Calculations on PdNi2Ga (P4/mmm) (+1.6% biaxial strain in the (110) plane) with revTPSS yield a magnetization M of 0.21 μB per atom.

With r2SCAN meta-GGA, we obtain for LaGa4Al2 (Immm) a Vzz at the La nucleus of 1.10 ×10²¹ V/m², a La quadrupolar asymmetry parameter ηQ of 0.10, a magnitude of e²qQ/h at the La site of 5.46 MHz, a maximum lanthanum nuclear quadrupole resonance (NQR) frequency of 1.17 MHz, a Vzz at the Al nucleus of -3.11 ×10²¹ V/m² and an Al quadrupolar asymmetry parameter ηQ of 0.32.

Calculations on P3121 AlPO4(0001) on P3121 GaPO4(0001) with r2SCAN+rVV10 yield a shortest interatomic distance across the interface of 1.74 angstrom and an interface dipole Δ of 0.254 eV.

Calculations on Sr₂SiTe₂S₂ (P2₁/m, no. 11) with r2SCAN+rVV10 yield an avg. Bader vol. (Sr) of 19.6 Å³, an avg. Bader vol. (Si) of 9.8 Å³, an avg. Bader vol. (Te) of 44.3 Å³ and an avg. Bader vol. (S) of 30.1 Å³.

Calculations on Ba at the K position (Ba_K) in KNa₂BO₃ (Pmmn, no. 59) (growth conditions giving the lowest defect formation energy) with r2SCAN with HSE06 band edges yield a formation energy at the VBM for charge state +1 of -2.39 eV and a formation energy at the VBM for charge state 0 of 2.11 eV.

With PET-OMat-S (machine-learned potential), we obtain for Sc₃IrZn₂ (I4/mmm, no. 139) (I4/mmm ordering, 56% unlike pairs) a volume per atom of 18.0 Å³ per atom.

Calculations on Sc₆Pt₅Ag (Immm, no. 71) with r2SCAN meta-GGA yield a R at λ = 450 nm of 20 %, a R at λ = 550 nm of 45 %, a R at λ = 633 nm of 62 % and a R at λ = 650 nm of 65 %.

Calculations on Sc₄Ni₂PdCu (R3̄m, no. 166) with r2SCAN meta-GGA yield an average Bader charge of Sc of 1.52 e, an average Bader charge of Ni of -1.48 e, an average Bader charge of Pd of -1.75 e and an average Bader charge of Cu of -1.36 e.

Calculations on CeBS₃ (Pna2₁, no. 33) (calculated at 300 K) with r2SCAN meta-GGA yield a phonon frequency below which 50% of the heat is carried for a grain size of 100 nm of 46 cm^-1 and a phonon frequency below which 90% of the heat is carried for a grain size of 100 nm of 117 cm^-1.

With HSE06 hybrid DFT, we obtain for Gd₄Zr₃O₁₂ (P1̄, no. 2) a high-frequency dielectric constant of 4.06, a n of 2.01, an optical anisotropy Δn of 0.049, a sub-gap reflectivity R of 0.113 and an electronic polarizability volume of 31.3 Å³ per formula unit.

With r2SCAN shifted to the HSE06 gap, we obtain for NaEu(SeO₄)₂ (P1̄, no. 2) a RI (long-wavelength limit) of 1.76, a high-frequency dielectric constant of 3.09, a refractive index n (λ = 589 nm) of 1.81, a birefringence in the long-wavelength limit of 0.061, a Δn at 589 nm of 0.074 and a constringence of 11.

With r2SCAN+rVV10, we obtain for Ba₄Al₄Si₃As (P6̄m2, no. 187) a volume per atom of 27.4 Å³ per atom.

With r2SCAN meta-GGA, we obtain for CaRuO₃ (Cmcm, no. 63) a Ca-projected ⟨ωph⟩ of 224 cm^-1, a Ru-projected ⟨ωph⟩ of 248 cm^-1 and an O-projected ⟨ωph⟩ of 436 cm^-1.

Calculations on Zr₀.₅₇Ti₀.₃₁Nb₀.₁₂O₂.₀₆ glass with r2SCAN+rVV10 (remark: a learned potential made the glass) yield a material density of 4.929 g cm⁻³, an elastic modulus of 124.586 GPa, a ⟨CN_cation⟩ of 6.149, an average bond distance of 2.065 angstrom and an energy of formation ΔEf of -3.441 eV atom⁻¹.

With r2SCAN meta-GGA, we obtain for Sr₂Pt₃ZnSn₄ (P4̄m2, no. 115) a volume per atom of 23.3 Å³ per atom.

With r2SCAN meta-GGA, we obtain for Ba₅Ag₆ (Cmmm, no. 65) a L* of 80, an a* (CIELAB colour) of -2, a CIELAB yellow-blue coordinate b* of 7 and a chroma in the CIE L*a*b* colour space of 8.

With HSE06 with spin–orbit coupling, we obtain for p-type conduction in PbC₄NH₅S₂ (P1̄, no. 2) a maximum S²σ/τ at 300 K of 15 ×10¹⁰ W/(m K² s), a maximum S²σ/τ at 600 K of 30 ×10¹⁰ W/(m K² s) and a maximum S²σ/τ at 900 K of 38 ×10¹⁰ W/(m K² s).

Calculations on Be₂CdZn₂S₅ (R3m, no. 160) (in the unit cell of Be₂CdZn₂Se₅) with r2SCAN meta-GGA yield a minimum optical phonon frequency ω_min at the Γ point (imaginary modes negative) of 44.05 cm^-1, an ε∞ (isotropic average) of 5.244, a zero-frequency electronic refractive index (directional average) of 2.290 and a Δn (ne − no) of 0.054.

With vdW-DF2, we obtain for Li₂PtSn (F4̄3m, no. 216) a volume per atom of 17.4 Å³ per atom.

Calculations on F on Se's site in CuAlTeSe (Cc) (in the growth that favours it most) with r2SCAN with HSE06 band edges (remark: further charges may be stable) yield a formation energy for EF in the middle of the band gap of 2.47 eV.

Calculations on amorphous Co77B12P11 with r2SCAN meta-GGA (remark: a learned potential made the glass; this method failed its lab check) yield a lattice thermal conductivity κL at 300 K of 0.89 W m-1 K-1.

Calculations on ZnGe₄P₂ (I4₁/amd, no. 141) with r2SCAN+rVV10 yield a D_calc of 4.72 g cm⁻³, an energy relative to competing phases of 40 meV atom⁻¹ and an atomisation energy per atom of 3.69 eV atom⁻¹.

With r2SCAN meta-GGA, we obtain for Ti₃NiC (Cmcm, no. 63) a modulus of elasticity in shear of 88.6 GPa, a Young's modulus E of 227 GPa, a Poisson's ratio ν of 0.28, a D_calc of 5.41 g cm⁻³, a B of 174 GPa and a universal anisotropy index A^U of 0.17.

Calculations on KInThBr6 (P-31c) with r2SCAN+rVV10 yield a hull distance of 42 meV atom⁻¹, an atomisation energy per atom of 3.76 eV atom⁻¹, a D_calc of 4.08 g cm⁻³ and a formation enthalpy with spin-orbit coupling of -1.668 eV atom⁻¹.